Computed values

When BaZnOSe (space group Cmcm, no. 63) is calculated with r²SCAN, the formation enthalpy is -1.99 eV/atom.

When NaSrAs (space group F-43m) is calculated with r²SCAN, the formation enthalpy is -1.05 eV/atom.

When RbVF3 (space group Pm-3m) is calculated with r²SCAN+U, the formation enthalpy is -3.07 eV/atom.

Experiment gives Li2O (Fm-3m) a formation enthalpy of -142.4 kcal/mol, or -2.058 eV/atom (fluorite type, 298 K). We ran BEEF-vdW on antifluorite Li2O and found that its formation enthalpy is -1.91 eV/atom.

We ran r²SCAN on La2Fe2O3S2 (space group I4/mmm, no. 139) and found that its formation enthalpy is -2.34 eV/atom.

We ran PET-OMAD-S (machine-learned potential) on Cd4SSe3 (space group P3m1, no. 156) and found that its formation enthalpy is -0.58 eV/atom.

We ran r²SCAN on K2LiAgBr2Cl2 (space group Pmm2, no. 25) (remark: doubtful: it includes the strain energy of another functional's geometry) and found that its formation enthalpy is -1.67 eV/atom.

We ran r²SCAN on CaBO2(OH) (space group P21/c) and found that its formation enthalpy is -2.58 eV/atom.